DFT results

rhombohedral GaIn4Tl3I8 (space group R-3m) was studied in r2SCAN+rVV10, where its mean Bader charge (Tl) equals 0.57 e, its mean Bader charge (In) equals 0.63 e, its mean Bader charge (Ga) equals 0.57 e and its mean Bader charge (I) equals -0.60 e.
MnSn2Te3 (space group Pnma) was studied in r2SCAN+rVV10, where its mean Bader charge (Mn) equals 0.90 e, its mean Bader charge (Sn) equals 0.69 e and its mean Bader charge (Te) equals -0.76 e.
triclinic TiNaSi2O6 (space group P-1) was studied in r2SCAN+U, where its mean Bader charge (Na) equals 0.89 e, its mean Bader charge (Ti) equals 2.11 e, its mean Bader charge (Si) equals 3.33 e and its mean Bader charge (O) equals -1.61 e.
Within r2SCAN meta-GGA, Yb2Sn (space group P63/mmc) is found to have a mean Bader charge (Yb) of 1.10 e and a mean Bader charge (Sn) of -2.20 e.
monoclinic C3H8NO6PZn (space group P21/c) was studied in r2SCAN+rVV10, where its mean Bader charge (N) equals -1.14 e, its mean Bader charge (H) equals 0.30 e, its mean Bader charge (Zn) equals 1.39 e, its mean Bader charge (C) equals 0.68 e, its mean Bader charge (P) equals 3.87 e and its mean Bader charge (O) equals -1.42 e.
tetragonal AlCd2LiTe4 (space group I-4) was studied in r2SCAN+rVV10, where its mean Bader charge (Li) equals 0.87 e, its mean Bader charge (Cd) equals 0.61 e, its mean Bader charge (Al) equals 2.02 e and its mean Bader charge (Te) equals -1.03 e.
Within r2SCAN+rVV10, MgZnInBr5 (space group C2/c) is found to have a mean Bader charge (Mg) of 1.72 e, a mean Bader charge (Zn) of 1.04 e, a mean Bader charge (In) of 0.77 e and a mean Bader charge (Br) of -0.70 e.
Within r2SCAN meta-GGA, orthorhombic Ir6TaMg5 (space group Immm) is found to have a mean Bader charge (Mg) of 1.62 e, a mean Bader charge (Ta) of 1.68 e and a mean Bader charge (Ir) of -1.63 e.
monoclinic TlRbGeSe3 (space group C2/m) was studied in r2SCAN+rVV10, where its mean Bader charge (Rb) equals 0.82 e, its mean Bader charge (Tl) equals 0.55 e, its mean Bader charge (Ge) equals 1.01 e and its mean Bader charge (Se) equals -0.80 e.
Within r2SCAN+rVV10, orthorhombic Ca3IBr5 (space group Cmmm) is found to have a mean Bader charge (Ca) of 1.57 e, a mean Bader charge (I) of -0.75 e and a mean Bader charge (Br) of -0.79 e.
Within r2SCAN meta-GGA, orthorhombic Pt3RhNb12 (space group Pmmm) is found to have a mean Bader charge (Nb) of 0.68 e, a mean Bader charge (Rh) of -1.78 e and a mean Bader charge (Pt) of -2.13 e.
Within r2SCAN meta-GGA, orthorhombic NiLaGe3 (space group Cmmm) is found to have a mean Bader charge (La) of 1.47 e, a mean Bader charge (Ni) of -0.42 e and a mean Bader charge (Ge) of -0.35 e.
BaYSi4 (space group Pbam) was studied in r2SCAN meta-GGA, where its mean Bader charge (Ba) equals 1.22 e, its mean Bader charge (Y) equals 1.52 e and its mean Bader charge (Si) equals -0.68 e.
Sc3Pd2Au2 (space group C2/m) was studied in r2SCAN meta-GGA, where its mean Bader charge (Sc) equals 1.60 e, its mean Bader charge (Pd) equals -1.02 e and its mean Bader charge (Au) equals -1.37 e.
Within r2SCAN+U, trigonal TiCrAsO6 (space group P-31c) is found to have a mean Bader charge (Cr) of 1.98 e, a mean Bader charge (Ti) of 2.39 e, a mean Bader charge (As) of 2.89 e and a mean Bader charge (O) of -1.21 e.
Within r2SCAN meta-GGA, tetragonal AlAg3Sc4 (space group P4/mmm) is found to have a mean Bader charge (Sc) of 1.49 e, a mean Bader charge (Ag) of -1.55 e and a mean Bader charge (Al) of -1.33 e.
Within r2SCAN+rVV10, Na2AgUSe4 (space group P2/m) is found to have a mean Bader charge (Na) of 0.85 e, a mean Bader charge (Ag) of 0.43 e, a mean Bader charge (U) of 2.00 e and a mean Bader charge (Se) of -1.03 e.
Within r2SCAN+rVV10, monoclinic C14H17FN2O2S (space group P21) is found to have a mean Bader charge (C) of 0.22 e, a mean Bader charge (H) of 0.06 e, a mean Bader charge (O) of -1.28 e, a mean Bader charge (N) of -1.17 e, a mean Bader charge (S) of 1.59 e and a mean Bader charge (F) of -0.69 e.
monoclinic Cs4HBr2F (space group P2/m) was studied in r2SCAN+rVV10, where its mean Bader charge (Cs) equals 0.82 e, its mean Bader charge (H) equals -0.76 e, its mean Bader charge (Br) equals -0.82 e and its mean Bader charge (F) equals -0.89 e.
monoclinic AuGeAs (space group C2) was studied in r2SCAN meta-GGA, where its mean Bader charge (Au) equals -0.36 e, its mean Bader charge (Ge) equals 0.41 e and its mean Bader charge (As) equals -0.05 e.
monoclinic PdCuTe3 (space group P21/m) was studied in r2SCAN+rVV10, where its mean Bader charge (Cu) equals 0.21 e, its mean Bader charge (Pd) equals -0.15 e and its mean Bader charge (Te) equals -0.02 e.
hexagonal WSr3N3 (space group P63/m) was studied in r2SCAN meta-GGA, where its mean Bader charge (Sr) equals 1.39 e, its mean Bader charge (W) equals 1.27 e and its mean Bader charge (N) equals -1.71 e.
Within r2SCAN+rVV10, triclinic C20H10La2O18 (space group P-1) is found to have a mean Bader charge (La) of 2.34 e, a mean Bader charge (H) of 0.43 e, a mean Bader charge (C) of 0.69 e and a mean Bader charge (O) of -1.27 e.
monoclinic PaCaRa2O6 (space group C2/m) was studied in r2SCAN meta-GGA, where its mean Bader charge (Ra) equals 1.62 e, its mean Bader charge (Ca) equals 1.57 e, its mean Bader charge (Pa) equals 2.87 e and its mean Bader charge (O) equals -1.28 e.